DFT results

Formula; Symmetry; Method; Extinction coefficient κ of the film at a wavelength of 365 nm; Film RI at 365 nm
AsBi3Ga4; I-42m, #121; r2SCAN, with independent particles; 2.53; 3.86
PrCu4Al; Cmmm; r2SCAN, with independent particles; 1.91; 2.22
N2YZr; R-3m, #166; r2SCAN, with independent particles; 0.61; 2.26
Te5Tm; Cmcm, #63; r2SCAN, with independent particles; 1.65; 2.17